Computed values

With SevenNet-0 (machine-learned potential), we obtain for AgAl2O3Cl (space group Cm, no. 8) a lowest optical phonon at the zone centre (negative if imaginary) of -33.14 cm⁻¹.